| Crystal | Space group | System | Functional | Remark | Result |
|---|---|---|---|---|---|
| monoclinic HfO2 | P2_1/c, No. 14 | In-on-Hf substitution neighboring a Sr-on-Hf substitution | r2SCAN | the host may rearrange around In_Hf–Sr_Hf(-1) | metastable charge-state transition level (-2/-1) referenced to the VBM 0.72 eV |
| SrRh6Ge3Si | P-6m2 | - | r2SCAN | - | E_form -0.77 eV per atom |
| Ba4LaNd3N4 | I4mm, No. 107 | - | HSE12 | doubtful: it includes the strain energy of another functional's geometry | enthalpy of mixing ΔH_mix from the P4/nmm end members BaLaN and BaNdN -202.6 meV atom⁻¹ |
| PbTiO4 | I4_1md, No. 109 | - | r2SCAN with the gap of HSE06, with independent particles | - | largest principal static electronic refractive index n(0) 2.54; single-oscillator energy E0 6.1 eV |